First-principles data

SrSnP2O8 (C2/m) was studied in SevenNet-l3i5 (machine-learned potential), where its volume of the conventional unit cell (Z = 2) equals 334.7 Å³ and its volume per atom equals 13.95 Å³.